{"formula": "FeSi-type CoSi", "case": "300 K", "xc": "r2SCAN", "median mean free path of heat-carrying phonons [nm]": 27, "median group velocity of heat-carrying phonons [km s⁻¹]": 4.0, "median relaxation time τ of the heat carriers [ps]": 6.9}
{"formula": "AlInS₃", "sg": "#36", "case": "600 K", "xc": "r2SCAN+rVV10", "median mean free path of heat-carrying phonons [nm]": 13, "median group velocity of heat-carrying phonons [km s⁻¹]": 2.5, "median relaxation time τ of the heat carriers [ps]": 3.9}
{"formula": "BiO₂", "sg": "#15", "case": "600 K", "xc": "r2SCAN", "median mean free path of heat-carrying phonons [nm]": 7.3, "median group velocity of heat-carrying phonons [km s⁻¹]": 2.0, "median relaxation time τ of the heat carriers [ps]": 4.1}
{"formula": "A15 Mo3Al", "sg": "Pm-3n", "case": "at 600 K", "xc": "r2SCAN", "median mean free path of heat-carrying phonons [nm]": 72, "median group velocity of heat-carrying phonons [km s⁻¹]": 3.5, "median relaxation time τ of the heat carriers [ps]": 22}